{"compound": "In2AgNaS4", "space_group": "R-3m", "method": "r2SCAN+rVV10", "volume of the conventional unit cell (hexagonal axes, 24 atoms) [Å³]": 482.9, "volume per atom [Å³]": 20.12}
{"compound": "CaRu2O6", "space_group": "P-31m", "method": "r²SCAN", "unit-cell volume (9 atoms) [Å³]": 113.9}
{"compound": "GaRbO2", "space_group": "I-42d", "method": "r²SCAN", "unit cell volume [Å³]": 261.4, "number of atoms in the cell": 16}
{"compound": "AlTa4C3 MAX phase", "method": "r2SCANh", "unit cell volume (16 atoms) [Å³]": 203.5, "volume per atom [Å³]": 12.72}
{"compound": "IrCo3Fe2Ti6", "space_group": "I4mm", "method": "GGA-PBEsol", "unit cell volume [Å³]": 312.0, "number of formula units Z": 2}
{"compound": "chalcopyrite zinc germanium nitride", "method": "WC", "unit cell volume (16 atoms) [Å³]": 183.2, "volume per atom [Å³]": 11.45}
{"compound": "full-Heusler Ga2IrLi", "method": "GGA-PBE", "cell volume V [Å³]": 229.3, "number of formula units Z": 4}
{"compound": "AgK3O2", "space_group": "Ibam", "method": "r²SCAN", "conventional cell volume (24 atoms) [Å³]": 488.5}